At the DFT (r2SCAN) level, YPtAuGa₂ (space group No. 129) shows a R at λ = 450 nm of 45 %, a R at λ = 550 nm of 56 %, a R at λ = 633 nm of 64 % and a R at λ = 650 nm of 66 %.